TiAg3F7 in R3m
functional: r2SCAN meta-GGA
conventional cell volume (hexagonal axes, Z = 3): 435.8 Å³

Er3O2F5 in Pnma
functional: r2SCAN meta-GGA
conventional cell volume: 497.2 Å³
number of atoms in the cell: 40

Ru4LaCaGe4 in P4/mmm
functional: HSE03
conventional cell volume: 183.7 Å³
number of formula units Z: 1

YHOSe in P21/m
functional: DFT (PBEsol)
conventional cell volume: 129.9 Å³
number of formula units Z: 2
volume per atom: 16.24 Å³

Zr4Si3Ge in P2/m
functional: PET-OMat-S (machine-learned potential)
conventional cell volume: 149.1 Å³
number of atoms in the cell: 8
volume per atom: 18.64 Å³

PdTl2F4 in P4/mmm
functional: r2SCAN meta-GGA
conventional cell volume: 144.1 Å³
number of formula units Z: 1
volume per atom: 20.58 Å³

KLaGe2O6 in Imm2
functional: r2SCAN meta-GGA
conventional cell volume (20 atoms): 219.7 Å³

AuAgYMg in I4/mmm
functional: DFT-LDA
conventional cell volume: 311.4 Å³
number of formula units Z: 4